Simulation summary

Task: estimate the r2SCAN result for Li5 O6 Re1 [C2/m].
Answer: electrons per atom (filled shells, Re 5d) 3.8, band centre from the valence band top (filled shells, Re 5d) -4.87 eV, electrons per atom (filled shells, O 2p) 5.0 and band centre from the valence band top (filled shells, O 2p) -2.00 eV

Task: estimate the r2SCAN result for In3 La4 Ni2 [P2/m].
Answer: electrons per atom (filled shells, In 5s) 1.2, band centre from the Fermi level (filled shells, In 5s) -5.43 eV, electrons per atom (filled shells, In 5p) 2.0 and band centre from the Fermi level (filled shells, In 5p) -1.63 eV

Q: What does r2SCAN give for O1 Sc3 Sn1 [P4/mbm]?
A: The electrons per atom (filled shells, O 2p) is 5.0 and the band centre from the Fermi level (filled shells, O 2p) is -6.66 eV.

Q: What does r2SCAN+rVV10 give for Ga1 Rh1 Sr2 [R3m]?
A: The electrons per atom (filled shells, Rh 4d) is 8.7, the band centre from the Fermi level (filled shells, Rh 4d) is -2.31 eV, the electrons per atom (filled shells, Ga 4s) is 1.5, the band centre from the Fermi level (filled shells, Ga 4s) is -6.61 eV, the electrons per atom (filled shells, Ga 4p) is 2.4 and the band centre from the Fermi level (filled shells, Ga 4p) is -2.50 eV.